DFT results

## rhombohedral SiSb₂Te₄ (R3m), R3m-ordered, unlike-pair fraction 10%
PET-OMAD-S (machine-learned potential) results
remark: doubtful: it includes the strain energy of another functional's geometry
energy relative to the R-3m order with 40% unlike pairs: 3.749 meV/atom